First-principles data

Fe(SO4)F in C2/c by r2SCAN+U => r2SCAN+U BTE phonon MFP at 50% thermal conductivity accumulation at 300 K 17.1 nm, four-phonon contribution to the total scattering rate of heat-carrying phonons at 300 K (BTE, r2SCAN+U) 26.0 %
Ba3SrY8Cu4O20 in Pm by r2SCAN+U => r2SCAN+U BTE phonon MFP at 50% thermal conductivity accumulation at 300 K 3.9 nm, four-phonon contribution to the total scattering rate of heat-carrying phonons at 300 K (BTE, r2SCAN+U) 20.8 %